r²SCAN gives CuNiO$_2$ (P2$_1$/m) a cell volume (Z = 2) of 75.92 Å³.